{"formula": "Na2Ca5I12", "sg": "C2/m", "xc": "r2SCAN", "highest principal lattice thermal conductivity (LTC) at 300 K from an r2SCAN phonon BTE calculation [W/mK]": 1.38, "phonon MFP at 50% of cumulative κL at 300 K from the Boltzmann transport equation with r2SCAN [nm]": 13.2, "r2SCAN-BTE orientationally averaged lattice thermal conductivity at 300 K in the isotopically pure limit [W/mK]": 0.86, "four-phonon (4ph) share of scattering among the phonons responsible for heat transport at 300 K from the Peierls–Boltzmann equation in r2SCAN [%]": 20}
{"formula": "CuGaSe2 (CGSe)", "sg": "I41/amd", "xc": "MACE-MPA-0 (machine-learned potential)", "formation energy from the elements [eV per atom]": -0.26, "measured": "CuGaSe2 (I-42d): formation enthalpy -316.6 kJ/mol"}
{"formula": "tetragonal Ba2CoSi2O7", "xc": "PBEsol", "remark": "the magnetic order is undecided", "maximum atomic magnetic moment μ_max [μB]": 2.35, "μ0M [T]": 0.00, "min(E_non-FM) − EFM [meV per magnetic atom]": -12}
{"formula": "TiGa3", "sg": "P4/mmm", "case": "using the TiAl3 cell parameters", "xc": "PBEsol", "electronic DOS in a window of about ±0.2 eV centered on the Fermi energy [states/eV per atom]": 0.643, "average vF [10⁵ m/s]": 4.608, "intraband plasma frequency ωp (isotropic average) [eV]": 5.273, "intraband plasma frequency ωp (E ∥ ab) [eV]": 5.375, "ωp ∥ c [eV]": 5.061, "direction-averaged ρλ [10⁻¹⁶ Ω m²]": 10.05}
{"formula": "BaAg2S2", "sg": "P-3m1", "xc": "r2SCAN+rVV10", "D_calc [g/cc]": 5.86, "decomposition energy ΔEd (compound minus competing phases) [meV atom⁻¹]": 10, "E_coh [eV per atom]": 4.00}
{"formula": "Sr2TiFeO6", "sg": "P4/mmm", "xc": "PBEsol", "remark": "doubtful", "magnetization M [μ_B/atom]": 0.28}
{"formula": "InAlPAs", "sg": "Pmm2", "case": "-0.5% biaxial strain in the (001) plane", "xc": "HSE06@PBE", "calculated energy band gap [eV]": 1.74}
{"formula": "CsTaO3 (cesium metatantalate)", "sg": "R3m", "xc": "r2SCAN, of the electrons alone, at long wavelengths", "index of refraction (n)": 2.110, "double refraction": 0.133}
{"formula": "BiHF6", "sg": "P-1", "xc": "r2SCAN+rVV10", "magnetization M [μ_B/atom]": 0.00}
{"formula": "CuTlGe2P4", "sg": "I-4", "xc": "r2SCAN", "magnetization M [μ_B/atom]": 0.00}
{"formula": "molysite (FeCl3)", "sg": "R-3", "xc": "r2SCAN+U+rVV10", "layer exfoliation energy [meV/Å^2]": 12.4}
{"formula": "WMoS4", "sg": "Pmma", "case": "atomically thin sheet, 4 monolayers", "xc": "PET-MAD-S 1.6+D3(BJ) (machine-learned potential)", "cleavage energy [J/m^2]": 0.52}
{"formula": "K2CuBr2Cl2", "sg": "I4/mmm", "xc": "r2SCAN+rVV10", "D_calc [g/cc]": 3.33, "decomposition energy ΔEd (compound minus competing phases) [meV atom⁻¹]": 0, "E_coh [eV per atom]": 3.15, "DOS at EF [per eV per atom]": 0.17}
{"formula": "Ti2AlC MAX phase", "case": "-2% (0001) biaxial strain", "xc": "CHGNet 0.3.0 (machine-learned potential)", "ΔE vs. the undeformed cell [meV atom⁻¹]": 8.039, "mean in-plane stress σ∥ (positive = tensile) [GPa]": -4.565}
{"formula": "Zr2VN3", "sg": "P-3m1", "xc": "r2SCAN", "remark": "doubtful; without LO-TO splitting", "highest phonon wavenumber at q = 0 (without LO–TO splitting) [cm-1]": 550}
{"formula": "CsCu2VS4", "sg": "Pma2", "xc": "r2SCAN+rVV10", "magnetization M [μ_B/atom]": 0.00}
{"formula": "6H-perovskite Ba3MgSb2O9", "xc": "r2SCAN", "magnetization M [μ_B/atom]": 0.00}
{"formula": "InGaSb2", "sg": "P4/mmm", "xc": "MACE-MPA-0 (machine-learned potential)", "remark": "without LO-TO splitting", "highest phonon wavenumber at q = 0 (without LO–TO splitting) [cm-1]": 121}
{"formula": "MgCu2Ge", "sg": "Fm-3m", "case": "using the LiCu2Ge cell parameters", "xc": "AM05", "electronic DOS in a window of about ±0.2 eV centered on the Fermi energy [states/eV per atom]": 0.197, "average vF [10⁵ m/s]": 7.111}
{"formula": "SnClF (stannous chlorofluoride)", "sg": "Pnma", "xc": "r2SCAN+rVV10", "D_calc [g/cc]": 4.16, "decomposition energy ΔEd (compound minus competing phases) [meV atom⁻¹]": 28, "E_coh [eV per atom]": 3.72}
{"formula": "Li3Al2H8(BH4)", "sg": "P21/c", "xc": "r2SCAN", "magnetization M [μ_B/atom]": 0.00}
{"formula": "Eu2AlSiO6", "sg": "P4/mmm", "xc": "r2SCAN", "calculated energy band gap [eV]": 0.00}
{"formula": "CrAsO4 (chromic arsenate)", "sg": "I41md", "xc": "r2SCAN+rVV10", "mean atomic volume [Å³/atom]": 9.5}
{"formula": "SrGaSiH", "sg": "P3m1", "xc": "r2SCAN+D3(BJ)", "hole effective mass (harmonic mean over directions) [m0]": 0.815}
{"formula": "LiNb2Ir2Al2", "sg": "P-4m2", "xc": "r2SCAN", "calculated energy band gap [eV]": 0.00}
{"formula": "KLiSe", "sg": "P4/nmm", "xc": "LDA", "calculated energy band gap [eV]": 2.68}
{"formula": "CoNiSi2", "sg": "P4/mmm", "xc": "r2SCAN", "electronic DOS in a window of about ±0.2 eV centered on the Fermi energy [states/eV per atom]": 0.478, "average vF [10⁵ m/s]": 4.350, "intraband plasma frequency ωp (isotropic average) [eV]": 5.317, "intraband plasma frequency ωp (E ∥ ab) [eV]": 5.479, "ωp ∥ c [eV]": 4.977, "direction-averaged ρλ [10⁻¹⁶ Ω m²]": 9.473}
{"formula": "Ti3Co5Ga3", "sg": "P3m1", "xc": "PBE", "mean atomic volume [Å³/atom]": 13.1}
{"formula": "Cs2O (dicesium oxide)", "sg": "Pnma", "xc": "PBE", "magnetization M [μ_B/atom]": 0.00}
{"formula": "Y3MgRu2", "sg": "P4/mmm", "xc": "PBEsol", "resistivity anisotropy ρ_max/ρ_min": 1.04, "electron-phonon resistivity at 300 K along the direction of highest conductivity [micro-ohm cm]": 16.08, "resistivity of a square wire of width 8 nm at 300 K [micro-ohm cm]": 28.8, "Drude transport lifetime τtr at T = 300 K [fs]": 15.2, "DFT-PBEsol intraband plasma frequency [eV]": 4.45, "Ziman resistivity ρe-ph at T = 77 K [micro-ohm cm]": 2.83}
{"formula": "TaWTi2", "sg": "Fm-3m", "xc": "r2SCAN", "mean atomic volume [Å³/atom]": 16.6}
{"formula": "rock-salt zirconium(IV) carbide", "case": "under +1.12% shear between [110] and [001]", "xc": "PBEsol", "electron-phonon coupling constant λ": 0.173, "electron MFP at 300 K [nm]": 22.01}